| Compound | Symmetry | Method | Result |
|---|---|---|---|
| Zr4Ru3Cu | Pmmm | r2SCAN | energy above the convex hull 23 meV atom⁻¹; cohesive energy per atom 6.25 eV/atom; density of states at the Fermi level 0.49 per eV per atom; unrenormalized Sommerfeld coefficient γ0 9.28 mJ/(mol K²); density ρ 8.77 g cm⁻³ |
| orthorhombic SrIrAs2 | Cmcm | r2SCAN | energy above the convex hull 52 meV atom⁻¹; cohesive energy per atom 4.48 eV/atom; density of states at the Fermi level 0.40 per eV per atom; unrenormalized Sommerfeld coefficient γ0 3.76 mJ/(mol K²); density ρ 8.33 g cm⁻³; formation enthalpy with spin-orbit coupling -0.814 eV/atom |